Q: What does DFT-r2SCAN give for Pd₅AgZn₆ (space group Cmmm)?
A: The imaginary part of the interband dielectric function at 0.5 eV is 27, the imaginary part of the interband dielectric function at 0.75 eV is 18, the imaginary part of the interband dielectric function at 1 eV is 15, the imaginary part of the interband dielectric function at 1.25 eV is 12, the imaginary part of the interband dielectric function at 1.5 eV is 9.1 and the imaginary part of the interband dielectric function at 2 eV is 7.3.

Task: estimate the DFT-r2SCAN result for Ba₃Rh₄In₄ (space group I4̄3m).
Answer: imaginary part of the interband dielectric function at 0.5 eV 58, imaginary part of the interband dielectric function at 0.75 eV 31, imaginary part of the interband dielectric function at 1 eV 20, imaginary part of the interband dielectric function at 1.25 eV 23, imaginary part of the interband dielectric function at 1.5 eV 21 and imaginary part of the interband dielectric function at 2 eV 11

Q: What does DFT-r2SCAN give for Ca₃Zn₈Ga₃ (space group Immm)?
A: The imaginary part of the interband dielectric function at 3 eV is 9.5 and the imaginary part of the interband dielectric function at 5 eV is 5.0.

Task: estimate the DFT-r2SCAN result for WMoCr (space group I4mm).
Answer: imaginary part of the interband dielectric function at 0.5 eV 143, imaginary part of the interband dielectric function at 0.75 eV 88, imaginary part of the interband dielectric function at 1 eV 47, imaginary part of the interband dielectric function at 1.25 eV 34, imaginary part of the interband dielectric function at 1.5 eV 30 and imaginary part of the interband dielectric function at 2 eV 31

Q: What does DFT-r2SCAN give for CaIrZnSi₂ (space group I4̄m2)?
A: The imaginary part of the interband dielectric function at 3 eV is 12 and the imaginary part of the interband dielectric function at 5 eV is 7.2.

Q: What does DFT-r2SCAN give for HfCo₂Ga₅ (space group I4/mmm)?
A: The imaginary part of the interband dielectric function at 3 eV is 17 and the imaginary part of the interband dielectric function at 5 eV is 13.

Q: What does DFT-r2SCAN give for CuAuAl₄ (space group P4/mmm)?
A: The imaginary part of the interband dielectric function at 3 eV is 26 and the imaginary part of the interband dielectric function at 5 eV is 5.4.

Task: estimate the DFT-r2SCAN result for Ba₂In₃Sn (space group Cm).
Answer: imaginary part of the interband dielectric function at 3 eV 17 and imaginary part of the interband dielectric function at 5 eV 4.4

Task: estimate the DFT-r2SCAN result for Sc₄Ru₅Al (space group P4/mmm).
Answer: imaginary part of the interband dielectric function at 3 eV 12 and imaginary part of the interband dielectric function at 5 eV 13

Q: What does DFT-r2SCAN give for Ho₂Pd₂In (space group P4/mbm)?
A: The imaginary part of the interband dielectric function at 3 eV is 11 and the imaginary part of the interband dielectric function at 5 eV is 5.9.

Task: estimate the DFT-r2SCAN result for Ti₂NiGa₃ (space group Pmm2).
Answer: imaginary part of the interband dielectric function at 0.5 eV 48, imaginary part of the interband dielectric function at 0.75 eV 51, imaginary part of the interband dielectric function at 1 eV 41, imaginary part of the interband dielectric function at 1.25 eV 33, imaginary part of the interband dielectric function at 1.5 eV 28 and imaginary part of the interband dielectric function at 2 eV 17

Q: What does DFT-r2SCAN give for Mg₃Zr₂ (space group R3̄m)?
A: The imaginary part of the interband dielectric function at 3 eV is 9.9 and the imaginary part of the interband dielectric function at 5 eV is 3.2.

Task: estimate the DFT-r2SCAN result for BaNiSn₃ (space group I4mm).
Answer: imaginary part of the interband dielectric function at 3 eV 13 and imaginary part of the interband dielectric function at 5 eV 6.4

Q: What does DFT-r2SCAN give for SrAuGe (space group Pmmm)?
A: The imaginary part of the interband dielectric function at 3 eV is 6.7 and the imaginary part of the interband dielectric function at 5 eV is 6.6.

Q: What does DFT-r2SCAN give for LaPt₃Si (space group I4mm)?
A: The imaginary part of the interband dielectric function at 0.5 eV is 46, the imaginary part of the interband dielectric function at 0.75 eV is 37, the imaginary part of the interband dielectric function at 1 eV is 39, the imaginary part of the interband dielectric function at 1.25 eV is 39, the imaginary part of the interband dielectric function at 1.5 eV is 26 and the imaginary part of the interband dielectric function at 2 eV is 18.

Task: estimate the DFT-r2SCAN result for ScPt₉In₂ (space group P4/mmm).
Answer: imaginary part of the interband dielectric function at 3 eV 15 and imaginary part of the interband dielectric function at 5 eV 7.8